Simulation summary

AlAs$_{1-x}$P$_x$ (x = 0.5)/Al$_{0.3125}$Ga$_{0.6875}$P$_{0.75}$Sb$_{0.25}$ interface on a (001) GaP substrate by HSE06 + SOC => electron barrier from the first layer into the second 0.258 eV, hole barrier from the first layer into the second -0.869 eV, calculated first layer's gap 1.852 eV, calculated second layer's gap 1.241 eV
Al$_x$Ga$_{1-x}$Sb (x = 0.4375)/AlSb interface on a (001) AlSb substrate by HSE06 + SOC => electron barrier from the first layer into the second 0.173 eV, hole barrier from the first layer into the second 0.291 eV, calculated first layer's gap 1.079 eV, calculated second layer's gap 1.543 eV
Ca$_{0.5}$Pb$_{0.5}$Hf$_{0.5}$Ti$_{0.5}$O$_3$/SrSnO$_3$ interface on a (001) KTaO$_3$ substrate by a dielectric-dependent hybrid + SOC (remark: this method failed a lab check: barrier for electrons) => electron barrier from the first layer into the second -0.598 eV
Ge0.875Sn0.125/Si0.5625Ge0.34375Sn0.09375 on Ge(001) by HSE06 + SOC => electron barrier from the first layer into the second -0.184 eV, hole barrier from the first layer into the second 0.559 eV, calculated second layer's gap 0.759 eV
In0.0625Al0.9375N/Al0.75Ga0.25N on GaN(0001) by HSE06 + SOC => electron barrier from the first layer into the second -0.053 eV, calculated first layer's gap 4.718 eV, calculated second layer's gap 4.544 eV
In$_{0.375}$Ga$_{0.625}$As$_{0.4375}$P$_{0.5625}$/AlAs interface on a (110) GaAs substrate by HSE06 + SOC => electron barrier from the first layer into the second 0.0906 eV, hole barrier from the first layer into the second 0.392 eV, calculated first layer's gap 1.49 eV, calculated second layer's gap 1.97 eV
Sr$_{0.5}$Pb$_{0.5}$Zr$_{0.25}$Ti$_{0.75}$O$_3$/LaAl$_x$Sc$_{1-x}$O$_3$ (x = 0.25) interface on a (001) KTaO$_3$ substrate by a dielectric-dependent hybrid + SOC (remark: this method failed a lab check: barrier for electrons) => electron barrier from the first layer into the second 2.753 eV
In$_x$Ga$_{1-x}$As (x = 0.3125)/In$_x$Al$_{1-x}$P (x = 0.3125) interface on a (001) In$_{0.25}$Ga$_{0.75}$As substrate by HSE06 + SOC => electron barrier from the first layer into the second 0.387 eV, hole barrier from the first layer into the second 0.682 eV, calculated first layer's gap 0.809 eV, calculated second layer's gap 1.88 eV
InAs0.6875Sb0.3125/In0.5625Ga0.4375Sb on InAs0.6875Sb0.3125(001) by HSE06 + SOC => electron barrier from the first layer into the second 0.619 eV, hole barrier from the first layer into the second -0.404 eV, calculated second layer's gap 0.220 eV
In$_{0.5625}$Ga$_{0.4375}$P$_{0.9375}$Sb$_{0.0625}$/In$_{0.75}$Ga$_{0.25}$P$_{0.75}$Sb$_{0.25}$ interface on a (001) AlP$_{0.5}$Sb$_{0.5}$ substrate by HSE06 + SOC => electron barrier from the first layer into the second -0.168 eV, hole barrier from the first layer into the second -0.392 eV, calculated first layer's gap 1.399 eV, calculated second layer's gap 0.840 eV
NaTaO$_3$/NaNb$_x$Sb$_{1-x}$O$_3$ (x = 0.75) interface on a (001) SrTiO$_3$ substrate by a dielectric-dependent hybrid + SOC (remark: this method failed a lab check: barrier for electrons) => electron barrier from the first layer into the second -0.638 eV
MgS/Zn$_{0.25}$Mg$_{0.75}$S$_{0.6875}$Te$_{0.3125}$ interface on a (001) GaAs substrate by HSE06 + SOC => electron barrier from the first layer into the second -0.201 eV, calculated first layer's gap 4.53 eV, calculated second layer's gap 2.47 eV
Hg0.375Zn0.5Cd0.125Te/Hg0.375Cd0.625Se0.5625Te0.4375 on CdTe(001) by HSE06 + SOC => electron barrier from the first layer into the second -0.493 eV, hole barrier from the first layer into the second 0.241 eV, calculated first layer's gap 0.668 eV, calculated second layer's gap 0.416 eV
GaAs/GaAs$_{1-x}$P$_x$ (x = 0.125) interface on a (001) GaAs$_{0.25}$P$_{0.75}$ substrate by HSE06 + SOC => electron barrier from the first layer into the second 0.061 eV, hole barrier from the first layer into the second 0.077 eV, calculated first layer's gap 1.444 eV, calculated second layer's gap 1.582 eV
In$_{0.1875}$Al$_{0.0625}$Ga$_{0.75}$As/AlAs$_{1-x}$Sb$_x$ (x = 0.25) interface on a (001) GaAs substrate by HSE06 + SOC => electron barrier from the first layer into the second 0.161 eV, hole barrier from the first layer into the second 0.123 eV, calculated first layer's gap 1.12 eV, calculated second layer's gap 1.41 eV
GaSb/Hg$_x$Zn$_{1-x}$Te (x = 0.1875) interface on a (110) GaSb substrate by HSE06 + SOC (remark: this method failed a lab check: barrier for electrons) => electron barrier from the first layer into the second 0.319 eV